compound	space group	case	functional	result	measured
silver aluminium selenide (AgAlSe$_2$)	P3m1, #156	uniaxial strain ∥ [1$\bar{1}$00]: +1%	PBEsol	softest optical mode frequency at q = 0 (negative if unstable) 51.47 cm-1	-
TiNiSi$_4$	R$\bar{3}$m, #166	uniaxial strain ∥ [11$\bar{2}$0]: -0.75%	PBEsol	softest optical mode frequency at q = 0 (negative if unstable) 157.0 cm-1	-
NbTa$_2$MoB$_4$	Amm2, #38	-	PET-MAD-S 1.6 (machine-learned potential)	softest optical mode frequency at q = 0 (negative if unstable) 149.7 cm-1	-
Cd$_2$Zn$_3$S$_2$Te$_3$	R3m, #160	(0001) biaxial strain, ε = +0.8%	r2SCAN	softest optical mode frequency at q = 0 (negative if unstable) 25.41 cm-1	-
zinc-blende cadmium sulphide	-	[001]–[110] shear strain: +4.5%	r2SCAN	softest optical mode frequency at q = 0 (negative if unstable) 226.8 cm-1; average high-frequency dielectric constant 5.516; long-wavelength index of refraction (isotropic average) 2.349	unstrained CdS (hawleyite, F-43m): refractive index = 2.5 (at 589 nm); unstrained CdS (zincblende, F-43m): electronic permittivity = 5.27
AgAu2In	Cmc21	-	PBEsol	softest optical mode frequency at q = 0 (negative if unstable) 15.56 cm-1	-
MgCu$_6$In	P$\bar{6}$m2, #187	-	PET-OMAD-S (machine-learned potential)	softest optical mode frequency at q = 0 (negative if unstable) 77.11 cm-1	-
Ba$_4$AuZn	P4/mmm, #123	-	PET-OMat-S (machine-learned potential)	softest optical mode frequency at q = 0 (negative if unstable) 19.75 cm-1	-
Hf2Ti2O	P-3m1	on the lattice of Hf2Zr2O	r2SCAN	softest optical mode frequency at q = 0 (negative if unstable) 57.26 cm-1	-
CsRb2KH4	P4/mmm	-	HSE06	softest optical mode frequency at q = 0 (negative if unstable) 43.50 cm-1	-
Lu2Mg	P63/mmc	-	HSE06	softest optical mode frequency at q = 0 (negative if unstable) 19.63 cm-1	-
NbWS$_2$Te$_2$	P3m1, #156	-	r2SCAN+rVV10	softest optical mode frequency at q = 0 (negative if unstable) 20.62 cm-1	-
Mg$_2$AgAl	P6$_3$/mmc, #194	-	EAM (force field)	softest optical mode frequency at q = 0 (negative if unstable) -70.79 cm-1	-
2H-silver aluminate	-	[11$\bar{2}$0]–[0001] shear strain: +3.38%	r2SCAN	softest optical mode frequency at q = 0 (negative if unstable) 49.12 cm-1; average lattice thermal conductivity at room temperature 42.04 W/m·K; phonon thermal conductivity perpendicular to the c-axis at room temperature 45.22 W/m·K; c-axis component of the lattice thermal conductivity tensor at room temperature 35.66 W/m·K; isotopically pure lattice thermal conductivity κ$_{pure}$ at room temperature, averaged over x, y and z 42.60 W/m·K	-
TaCu$_2$Al	P4/mmm, #123	in the TaRh$_2$Al lattice	HSE06	softest optical mode frequency at q = 0 (negative if unstable) 130.6 cm-1	-
CaAgAsO$_4$	I$\bar{4}$, #82	-	MACE-MPA-0 (machine-learned potential)	softest optical mode frequency at q = 0 (negative if unstable) 57.88 cm-1	-